crystal & symmetry & theory & result \\
\hline
rhombohedral Co-Pt-Al compound Co3PtAl4 & R3, No. 146 & PBEsol & unit-cell volume (hexagonal axes) 299.8 Å³; number of atoms in the cell 24 \\
cubic Ir-Zn compound Ir7Zn & Fm-3m, No. 225 & HSE06 & unit-cell volume (32 atoms) 446.4 Å³; volume per atom 13.95 Å³ \\
tetragonal magnesium cobalt iridium boride (Mg2CoIr5B2) & P4/mbm, No. 127 & r2SCAN & unit cell volume (20 atoms) 255.6 Å³ \\
hexagonal titanium aluminium carbide 312 & P63/mmc, No. 194 & PET-OMat-S (machine-learned potential) & volume of the conventional unit cell (Z = 2) 153.3 Å³; volume per atom 12.77 Å³ \\
LaAlO3 & Imma & MACE-MPA-0 (machine-learned potential) & conventional cell volume (20 atoms) 223.5 Å³ \\
ZnGaO(BO3) & Pnma & r2SCAN & unit cell volume (28 atoms) 265.4 Å³ \\
tetragonal ordered W0.5Mo0.5Se3 & P4/mmm, No. 123 & PBE & unit cell volume (8 atoms) 242.1 Å³ \\
monoclinic barium zinc sulfide (Ba3Zn2S5) & P21/m, No. 11 & r2SCAN & volume of the conventional unit cell (20 atoms) 527.0 Å³ \\
cubic tantalum cadmium nitride (Ta3Cd2N) & P4132, No. 213 & r2SCAN & unit cell volume (24 atoms) 372.7 Å³ \\
tetragonal strontium gold oxide (Sr5Au2O8) & I4/mmm, No. 139 & r2SCAN & cell volume V 483.0 Å³; number of formula units Z 2 \\
hexagonal Hf-Be-Zn compound HfBeZn & P63/mmc, No. 194 & r2SCAN+rVV10 & cell volume (Z = 2) 87.96 Å³ \\
tetragonal SrCaPb2Ti4O12 & I4/mmm, No. 139 & SevenNet-l3i5 (machine-learned potential) & unit cell volume 490.0 Å³; number of formula units Z 2; volume per atom 12.25 Å³ \\
tetragonal lithium platinum boride (Li2Pt2B) & P4/mbm, No. 127 & r2SCAN & unit cell volume 135.7 Å³; number of formula units Z 2 \\
kesterite AZTS & - & SevenNet-0 (machine-learned potential) & unit cell volume 379.6 Å³; number of atoms in the cell 16; volume per atom 23.72 Å³ \\
orthorhombic Ag(AsF6)F & Pnma, No. 62 & r2SCAN+rVV10 & conventional cell volume 509.0 Å³; number of atoms in the cell 36; volume per atom 14.14 Å³ \\
cupromolybdite (Cu3Mo2O9) & - & r2SCAN+U & cell volume V 776.7 Å³; number of atoms in the cell 56 \\